Within r2SCAN, Ca3Pd2 [#148] (at 600 K) is found to have a cubic anharmonic force as a percentage of the harmonic force at classical thermal displacements of 27, a 100 × τ_4ph⁻¹/τ_total⁻¹ for heat-carrying modes of 11 and a percentage of κ_lat carried by phonon coherences of 29.

HgCd2SeS2 [Cmc21] (at 300 K) was studied in r2SCAN+rVV10, where its cubic anharmonic force as a percentage of the harmonic force at classical thermal displacements equals 25, its 100 × τ_4ph⁻¹/τ_total⁻¹ for heat-carrying modes equals 39 and its percentage of κ_lat carried by phonon coherences equals 12.

Within r2SCAN+rVV10, PtSeS [#12] (at 600 K) is found to have a cubic anharmonic force as a percentage of the harmonic force at classical thermal displacements of 19, a 100 × τ_4ph⁻¹/τ_total⁻¹ for heat-carrying modes of 11 and a percentage of κ_lat carried by phonon coherences of 0.00.

Within r2SCAN+rVV10, SnSe2 [Fd-3m] (at 600 K) is found to have a cubic anharmonic force as a percentage of the harmonic force at classical thermal displacements of 25, a 100 × τ_4ph⁻¹/τ_total⁻¹ for heat-carrying modes of 9 and a percentage of κ_lat carried by phonon coherences of 12.